Simulation summary

B2 RuAl (Pm-3m), element: Ru by PBEsol, harmonic, at constant volume → constant-volume heat capacity at 298 K (PBEsol, harmonic approximation) 44.2 J/(mol K)
GaHSnSr (No. 156), element: Sr by PBEsol, harmonic, at constant volume → constant-volume heat capacity at 298 K (PBEsol, harmonic approximation) 79.6 J/(mol K)
K2NaSb (Cmcm), element: Na by PBEsol, harmonic, at constant volume → constant-volume heat capacity at 298 K (PBEsol, harmonic approximation) 97.6 J/(mol K)
LiRh2Sb (Fm-3m), element: Sb by PBEsol, harmonic, at constant volume → constant-volume heat capacity at 298 K (PBEsol, harmonic approximation) 89.6 J/(mol K)
CaF6NaY (No. 143) by PBEsol, harmonic, at constant volume → constant-volume heat capacity at 298 K (PBEsol, harmonic approximation) 196.2 J/(mol K)
F6Li2U (No. 157) by PBEsol, harmonic → constant-volume heat capacity at 298 K (PBEsol, harmonic approximation) 195.3 J/(mol K)
Zr2Cu (I4/mcm) by PBEsol, harmonic, at constant volume → constant-volume heat capacity at 298 K (PBEsol, harmonic approximation) 71.7 J/(mol K)
Sc2AuSi2 (I4/mmm), element: Au by PBEsol, harmonic, at constant volume → constant-volume heat capacity at 298 K (PBEsol, harmonic approximation) 114.5 J/(mol K)
half-Heusler IrSbTi, element: Sb by PBEsol, harmonic, at constant volume → constant-volume heat capacity at 298 K (PBEsol, harmonic approximation) 69.6 J/(mol K)
B2 GaNi by PBEsol, harmonic, at constant volume → constant-volume heat capacity at 298 K (PBEsol, harmonic approximation) 47.4 J/(mol K)
CuKLa2S3Te (No. 63), element: K by PBEsol, harmonic, at constant volume → constant-volume heat capacity at 298 K (PBEsol, harmonic approximation) 189.6 J/(mol K)
GeIrLi2 (No. 216) by PBEsol, harmonic, at constant volume → constant-volume heat capacity at 298 K (PBEsol, harmonic approximation) 85.2 J/(mol K)
Be2Ni3Zn (No. 123) by PBEsol, harmonic, at constant volume → constant-volume heat capacity at 298 K (PBEsol, harmonic approximation) 124.2 J/(mol K)
MnZrV2O8 (I-4m2) by PBEsol, harmonic, at constant volume → constant-volume heat capacity at 298 K (PBEsol, harmonic approximation) 224 J/(mol K)
ZrBeB (P63/mmc) by PBEsol, harmonic, at constant volume → constant-volume heat capacity at 298 K (PBEsol, harmonic approximation) 53.1 J/(mol K)
As2K2Pd (No. 63) by PBEsol, harmonic, at constant volume → constant-volume heat capacity at 298 K (PBEsol, harmonic approximation) 120.5 J/(mol K)
CsCuLa2Se3Te (No. 63), element: Cu by PBEsol, harmonic, at constant volume → constant-volume heat capacity at 298 K (PBEsol, harmonic approximation) 194.4 J/(mol K)
CsHPd2 (No. 227) by PBEsol, harmonic, at constant volume → constant-volume heat capacity at 298 K (PBEsol, harmonic approximation) 77.6 J/(mol K)
Au2Ta (No. 139), element: Au by PBEsol, harmonic, at constant volume → constant-volume heat capacity at 298 K (PBEsol, harmonic approximation) 72.9 J/(mol K)
LiRhSe2 (No. 164) by PBEsol, harmonic, at constant volume → constant-volume heat capacity at 298 K (PBEsol, harmonic approximation) 92.4 J/(mol K)
Mg2N4SiTh (No. 121) by PBEsol, harmonic, at constant volume → constant-volume heat capacity at 298 K (PBEsol, harmonic approximation) 142.4 J/(mol K)
Si3O4NF (Cm) by PBEsol, harmonic, at constant volume → constant-volume heat capacity at 298 K (PBEsol, harmonic approximation) 135.9 J/(mol K)
PdPrZn4 (No. 187) by PBEsol, harmonic, at constant volume → constant-volume heat capacity at 298 K (PBEsol, harmonic approximation) 144.6 J/(mol K)
HfOs (No. 221) by PBEsol, harmonic, at constant volume → constant-volume heat capacity at 298 K (PBEsol, harmonic approximation) 47.8 J/(mol K)